When SrZnGa3 (space group Fmm2) is calculated with r²SCAN+SOC, the volume of the unit cell is 409.8 Å³, the number of formula units Z is 4 and the volume per atom is 20.49 Å³.
When Tl$_{2}$MgF$_{8}$ (thallium magnesium fluoride) (space group #12) is calculated with r²SCAN, the volume of the unit cell (Z = 2) is 287.1 Å³.
We ran PET-MAD-S 1.6+D3(BJ) (machine-learned potential) on Bi$_{4}$AsTe$_{4}$Cl (space group #12) and found that its volume of the unit cell is 652.6 Å³, its number of atoms in the cell is 20 and its volume per atom is 32.63 Å³.
We ran r²SCAN on intermetallic ZrAuGaSn (space group #47) and found that its volume of the unit cell (Z = 1) is 77.08 Å³.